Sr-Ir-In compound SrIr2In5 [Immm, No. 71] by r2SCAN (remark: metallic, and in good metals electrons carry most of the heat) → B/G 2.55, longitudinal sound velocity v_L 3.41 km s⁻¹, transverse wave speed c_T 1.73 km s⁻¹, average sound velocity 1.94 km s⁻¹, Θ_D 202 K, minimum phonon thermal conductivity 0.47 W/(m K)
C5H10 [P21/c, No. 14] by r2SCAN+rVV10 → density of states effective mass for electrons 1.3 m₀, N_c at room temperature 3.6e+19 cm^-3, E_CB2 − E_CB1 0.46 eV, effective mass of a hole (m*_h) 3.7 m₀, m_dh* 5.7 m₀, effective density of states in the valence band at room temperature 3.4e+20 cm^-3
sodium silver manganese chloride NaAgMn2Cl6 [R3, No. 146] by r2SCAN with spin–orbit coupling → anisotropy constant K -0.023 MJ/m³, MAE -0.016 meV per magnetic atom
a-Ag5Ge36Te59 by r2SCAN with HSE06's shift (remark: a learned potential made the glass) → refractive index at a wavelength of 1550 nm 4.653